First-principles data

At the DFT-r2SCAN level, monoclinic C4 Nb1 Ta4 W3 (space group Pm) shows a volume of the unit cell (12 atoms) of 159.8 Å³.
According to DFT-r2SCAN, orthorhombic Co2 Gd2 Mg1 (space group Cmmm) has a volume of the conventional unit cell of 221.6 Å³, a number of atoms in the cell of 10 and a volume per atom of 22.16 Å³.
According to mBEEF, cubic Rh1 Te1 Y1 (space group F-43m) has a unit cell volume (12 atoms) of 269.9 Å³.
At the r2SCAN+U+rVV10 level, Li2SnF6 (space group P42/mnm) shows a cell volume V (Z = 2) of 197.6 Å³.
According to CHGNet 0.3.0 (machine-learned potential), body-centered cubic Ag has a unit cell volume (2 atoms) of 36.02 Å³.
At the revPBE level, full-Heusler Ni2ZrSn shows a volume of the unit cell of 256.2 Å³ and a number of formula units Z of 4.
At the PET-MAD-S 1.6 (machine-learned potential) level, NaNbSe2 (space group P63/mmc) shows a unit cell volume (8 atoms) of 163.7 Å³.
According to r2SCAN+U, Co2Cr3O12 (space group Pbcn) has a cell volume V (68 atoms) of 972.4 Å³.
At the DFT-PBEsol level, cubic Al1 Lu3 N1 (space group Pm-3m) shows a volume of the conventional unit cell (Z = 1) of 96.03 Å³ and a volume per atom of 19.21 Å³.
At the r2SCAN+U level, monoclinic Fe1 Ge1 O5 V1 (space group C2/c) shows a unit cell volume of 382.1 Å³ and a number of formula units Z of 4.
At the DFT-HSE06 level, tetragonal Au1 In1 Pd2 (space group P4mm) shows a unit cell volume (Z = 1) of 68.22 Å³ and a volume per atom of 17.05 Å³.
At the DFT-HSE06 level, rhombohedral Be2 N2 Zn1 (space group R-3m) shows a cell volume (hexagonal axes) of 133.0 Å³, a number of atoms in the cell of 15 and a volume per atom of 8.870 Å³.
At the r2SCAN+rVV10 level, MoGe (space group P213) shows a unit cell volume of 121.8 Å³, a number of formula units Z of 4 and a volume per atom of 15.23 Å³.
According to DFT-PBEsol, rhombohedral O3 Sr1 Zr1 (space group R-3c) has a cell volume V (hexagonal axes, Z = 6) of 411.9 Å³.
At the optB86b-vdW level, SrAlSi (space group Cmcm) shows a unit-cell volume of 276.3 Å³ and a number of atoms in the cell of 12.
At the DFT-r2SCAN level, monoclinic Au2 Ca2 Cu1 (space group C2/c) shows a unit cell volume (Z = 4) of 443.4 Å³ and a volume per atom of 22.17 Å³.
According to revTPSS, tetragonal C5 Ta4 V1 (space group I4/m) has a volume of the unit cell of 213.0 Å³ and a number of formula units Z of 2.
At the HSEsol level, monoclinic K1 P2 S7 Sc1 (space group C2) shows a unit cell volume of 541.0 Å³ and a number of atoms in the cell of 22.
According to DFT-r2SCAN, tetragonal Co2 Eu1 P2 (space group I4/mmm) has a unit-cell volume of 154.2 Å³ and a number of formula units Z of 2.
According to DFT-r2SCAN, orthorhombic Ba3 Cl2 Si1 (space group Immm) has a volume of the conventional unit cell of 437.5 Å³, a number of atoms in the cell of 12 and a volume per atom of 36.46 Å³.
According to r2SCAN+D3(BJ), InGaSSe (space group P63mc) has a conventional cell volume of 203.1 Å³ and a number of atoms in the cell of 8.
According to DFT-r2SCAN, monoclinic Al1 Ca3 S8 Sc1 Si1 (space group P21/m) has a cell volume V of 669.5 Å³, a number of atoms in the cell of 28 and a volume per atom of 23.91 Å³.
At the DFT-r2SCAN level, orthorhombic B6 Cr2 Sr1 (space group Immm) shows a conventional cell volume (Z = 2) of 173.9 Å³ and a volume per atom of 9.660 Å³.
According to DFT-PBE, cubic Ge1 Pb1 (space group F-43m) has a unit cell volume (8 atoms) of 267.6 Å³ and a volume per atom of 33.45 Å³.
According to DFT-PBEsol, monoclinic Ga1 N8 Sc1 Y6 (space group P2/m) has a volume of the unit cell of 213.4 Å³, a number of formula units Z of 1 and a volume per atom of 13.34 Å³.
According to DFT-r2SCAN, orthorhombic As1 P5 S2 Sc8 (space group Immm) has a unit-cell volume of 599.3 Å³ and a number of formula units Z of 2.
At the PET-OMat-S (machine-learned potential) level, orthorhombic Au1 Cu1 Sn2 (space group Pnnm) shows a unit cell volume (8 atoms) of 174.1 Å³.
According to DFT-r2SCAN, rhombohedral Co2 Fe3 (space group R-3m) has a cell volume (hexagonal axes) of 171.9 Å³ and a number of formula units Z of 3.
At the rVV10 level, triclinic H12 Ni1 Ta2 (space group P-1) shows a unit cell volume of 97.89 Å³ and a number of atoms in the cell of 15.
According to DFT-r2SCAN, monoclinic Ca3 Hf2 N6 Np1 (space group C2/m) has a cell volume (Z = 2) of 329.0 Å³.
According to DFT-PBEsol, rhombohedral As1 Bi4 Ga4 In1 (space group R3m) has a cell volume (hexagonal axes, 30 atoms) of 931.3 Å³ and a volume per atom of 31.04 Å³.
At the DFT-r2SCAN level, Sc2ZrSnO6 (space group R3) shows a unit cell volume (hexagonal axes, Z = 3) of 385.8 Å³ and a volume per atom of 12.86 Å³.